Calculated properties

Crystal  Symmetry  Theory  Result
NiAsS  P21/c  r²SCAN  states at the Fermi level per eV per atom of its element (Ni 3d) 0.56; states at the Fermi level per eV per atom of its element (As 4s) 0.073; states at the Fermi level per eV per atom of its element (As 4p) 0.19; states at the Fermi level per eV per atom of its element (S 3p) 0.23
La4Ga  P-421c  r²SCAN  states at the Fermi level per eV per atom of its element (La 5d) 0.98; states at the Fermi level per eV per atom of its element (La 4f) 0.10; states at the Fermi level per eV per atom of its element (Ga 4s) 0.019; states at the Fermi level per eV per atom of its element (Ga 4p) 0.48
La3Fe2Ga3  C2/m  r²SCAN  states at the Fermi level per eV per atom of its element (La 5d) 0.60; states at the Fermi level per eV per atom of its element (La 4f) 0.083; states at the Fermi level per eV per atom of its element (Fe 3d) 0.52; states at the Fermi level per eV per atom of its element (Ga 4s) 0.038; states at the Fermi level per eV per atom of its element (Ga 4p) 0.38
BaZn4Sn3  P4/mmm  r²SCAN  states at the Fermi level per eV per atom of its element (Ba 5d) 0.25; states at the Fermi level per eV per atom of its element (Zn 3d) 0.010; states at the Fermi level per eV per atom of its element (Sn 5s) 0.031; states at the Fermi level per eV per atom of its element (Sn 5p) 0.46
Zr4MnNiP2  Pm  r²SCAN  states at the Fermi level per eV per atom of its element (Zr 4d) 0.62; states at the Fermi level per eV per atom of its element (Mn 3d) 0.44; states at the Fermi level per eV per atom of its element (Ni 3d) 0.30; states at the Fermi level per eV per atom of its element (P 3p) 0.081
ZrNi15Zn4  P4/mmm  r²SCAN  states at the Fermi level per eV per atom of its element (Zr 4d) 0.29; states at the Fermi level per eV per atom of its element (Ni 3d) 0.64; states at the Fermi level per eV per atom of its element (Zn 3d) 0.021
SrAgGaAl2  Imm2  r²SCAN  states at the Fermi level per eV per atom of its element (Sr 4d) 0.36; states at the Fermi level per eV per atom of its element (Ag 4d) 0.068; states at the Fermi level per eV per atom of its element (Ga 4s) 0.026; states at the Fermi level per eV per atom of its element (Ga 4p) 0.43; states at the Fermi level per eV per atom of its element (Al 3p) 0.32
Ag2CdGeO4  I-4  r²SCAN  states at the Fermi level per eV per atom of its element (Ag 4d) 0.028; states at the Fermi level per eV per atom of its element (Cd 4d) 0.004; states at the Fermi level per eV per atom of its element (Ge 4s) 0.001; states at the Fermi level per eV per atom of its element (Ge 4p) 0.00; states at the Fermi level per eV per atom of its element (O 2p) 0.017
ScRh2Ga  P4/mmm  r²SCAN  states at the Fermi level per eV per atom of its element (Sc 3d) 0.078; states at the Fermi level per eV per atom of its element (Rh 4d) 0.12; states at the Fermi level per eV per atom of its element (Ga 4s) 0.041; states at the Fermi level per eV per atom of its element (Ga 4p) 0.13
Cr5Te4Se4  C2/m  r²SCAN  states at the Fermi level per eV per atom of its element (Cr 3d) 0.25; states at the Fermi level per eV per atom of its element (Te 5s) 0.012; states at the Fermi level per eV per atom of its element (Te 5p) 0.48; states at the Fermi level per eV per atom of its element (Se 4p) 0.30
SrIrIn2Ga2  Pmma  r²SCAN  states at the Fermi level per eV per atom of its element (Sr 4d) 0.20; states at the Fermi level per eV per atom of its element (Ir 5d) 0.23; states at the Fermi level per eV per atom of its element (In 5s) 0.017; states at the Fermi level per eV per atom of its element (In 5p) 0.23; states at the Fermi level per eV per atom of its element (Ga 4s) 0.035; states at the Fermi level per eV per atom of its element (Ga 4p) 0.17
La6Zn5Sb  Cmmm  r²SCAN  states at the Fermi level per eV per atom of its element (La 5d) 1.24; states at the Fermi level per eV per atom of its element (La 4f) 0.11; states at the Fermi level per eV per atom of its element (Zn 3d) 0.014; states at the Fermi level per eV per atom of its element (Sb 5s) 0.021; states at the Fermi level per eV per atom of its element (Sb 5p) 0.18
Ce2UN4  Pbam  r²SCAN  states at the Fermi level per eV per atom of its element (Ce 5d) 0.12; states at the Fermi level per eV per atom of its element (Ce 4f) 1.79; states at the Fermi level per eV per atom of its element (U 6d) 0.031; states at the Fermi level per eV per atom of its element (U 5f) 1.84; states at the Fermi level per eV per atom of its element (N 2p) 0.022
SrGa3Ge  I4mm  r²SCAN  states at the Fermi level per eV per atom of its element (Sr 4d) 0.15; states at the Fermi level per eV per atom of its element (Ga 4s) 0.069; states at the Fermi level per eV per atom of its element (Ga 4p) 0.18; states at the Fermi level per eV per atom of its element (Ge 4s) 0.044; states at the Fermi level per eV per atom of its element (Ge 4p) 0.13
HfCu2Zn3  P6/mmm  r²SCAN  states at the Fermi level per eV per atom of its element (Hf 5d) 0.78; states at the Fermi level per eV per atom of its element (Cu 3d) 0.083; states at the Fermi level per eV per atom of its element (Zn 3d) 0.008
HfFeAs  P4/nmm  r²SCAN  states at the Fermi level per eV per atom of its element (Hf 5d) 0.44; states at the Fermi level per eV per atom of its element (Fe 3d) 0.37; states at the Fermi level per eV per atom of its element (As 4s) 0.008; states at the Fermi level per eV per atom of its element (As 4p) 0.048
Zr3RuS6  R-3  r²SCAN  states at the Fermi level per eV per atom of its element (Zr 4d) 0.86; states at the Fermi level per eV per atom of its element (Ru 4d) 0.90; states at the Fermi level per eV per atom of its element (S 3p) 0.10
CrNiIr6  P4/mmm  r²SCAN  states at the Fermi level per eV per atom of its element (Cr 3d) 0.61; states at the Fermi level per eV per atom of its element (Ni 3d) 0.76; states at the Fermi level per eV per atom of its element (Ir 5d) 0.76
Ba2AlGe  Amm2  r²SCAN  states at the Fermi level per eV per atom of its element (Ba 5d) 0.37; states at the Fermi level per eV per atom of its element (Al 3p) 0.34; states at the Fermi level per eV per atom of its element (Ge 4s) 0.002; states at the Fermi level per eV per atom of its element (Ge 4p) 0.11
Sc2PtAuGa4  Amm2  r²SCAN  states at the Fermi level per eV per atom of its element (Sc 3d) 0.50; states at the Fermi level per eV per atom of its element (Pt 5d) 0.11; states at the Fermi level per eV per atom of its element (Au 5d) 0.057; states at the Fermi level per eV per atom of its element (Ga 4s) 0.012; states at the Fermi level per eV per atom of its element (Ga 4p) 0.14
Hf3Zr2Si4  P21/c  r²SCAN  states at the Fermi level per eV per atom of its element (Hf 5d) 0.70; states at the Fermi level per eV per atom of its element (Zr 4d) 0.76; states at the Fermi level per eV per atom of its element (Si 3p) 0.10
Ca2LaAg4  Immm  r²SCAN  states at the Fermi level per eV per atom of its element (Ca 3d) 0.47; states at the Fermi level per eV per atom of its element (La 5d) 1.36; states at the Fermi level per eV per atom of its element (La 4f) 0.14; states at the Fermi level per eV per atom of its element (Ag 4d) 0.032
LaYCu4Sn4  P4mm  r²SCAN  states at the Fermi level per eV per atom of its element (La 5d) 0.48; states at the Fermi level per eV per atom of its element (La 4f) 0.099; states at the Fermi level per eV per atom of its element (Y 4d) 0.49; states at the Fermi level per eV per atom of its element (Cu 3d) 0.096; states at the Fermi level per eV per atom of its element (Sn 5s) 0.046; states at the Fermi level per eV per atom of its element (Sn 5p) 0.32
Cu2HgMnSe4  I-42m  r²SCAN  states at the Fermi level per eV per atom of its element (Cu 3d) 0.41; states at the Fermi level per eV per atom of its element (Hg 5d) 0.031; states at the Fermi level per eV per atom of its element (Mn 3d) 0.23; states at the Fermi level per eV per atom of its element (Se 4p) 0.42
LaCe2RhPd2Pb3  Amm2  r²SCAN  states at the Fermi level per eV per atom of its element (Pb 6s) 0.012; states at the Fermi level per eV per atom of its element (Pb 6p) 0.30
YZrP2  P4/mmm  r²SCAN  states at the Fermi level per eV per atom of its element (Y 4d) 0.29; states at the Fermi level per eV per atom of its element (Zr 4d) 0.71; states at the Fermi level per eV per atom of its element (P 3p) 0.11
Ba7Ga4Ge9  Fmm2  r²SCAN  states at the Fermi level per eV per atom of its element (Ba 5d) 0.49; states at the Fermi level per eV per atom of its element (Ga 4s) 0.060; states at the Fermi level per eV per atom of its element (Ga 4p) 0.18; states at the Fermi level per eV per atom of its element (Ge 4s) 0.036; states at the Fermi level per eV per atom of its element (Ge 4p) 0.27
Li2Cu2PuSe4  C2/m  r²SCAN  states at the Fermi level per eV per atom of its element (Cu 3d) 0.097; states at the Fermi level per eV per atom of its element (Pu 6d) 0.026; states at the Fermi level per eV per atom of its element (Pu 5f) 2.12; states at the Fermi level per eV per atom of its element (Se 4p) 0.098
ZnGa7  Fm-3m  r²SCAN  states at the Fermi level per eV per atom of its element (Zn 3d) 0.011; states at the Fermi level per eV per atom of its element (Ga 4s) 0.12; states at the Fermi level per eV per atom of its element (Ga 4p) 0.23
LaNiSi2  Cmcm  r²SCAN  states at the Fermi level per eV per atom of its element (La 5d) 0.50; states at the Fermi level per eV per atom of its element (La 4f) 0.083; states at the Fermi level per eV per atom of its element (Ni 3d) 0.40; states at the Fermi level per eV per atom of its element (Si 3p) 0.24
Zr3Rh2CuAl3  P-62m  r²SCAN  states at the Fermi level per eV per atom of its element (Zr 4d) 0.42; states at the Fermi level per eV per atom of its element (Rh 4d) 0.30; states at the Fermi level per eV per atom of its element (Cu 3d) 0.047; states at the Fermi level per eV per atom of its element (Al 3p) 0.16
YSc2RhIn3Ge2  Amm2  r²SCAN  states at the Fermi level per eV per atom of its element (Ge 4p) 0.066